With r2SCAN, we obtain for Mn5Si2 (No. 92) a first-neighbor distance r(Mn–Mn) of 2.28 Å and a minimum manganese–silicon bond distance d_min of 2.35 Å.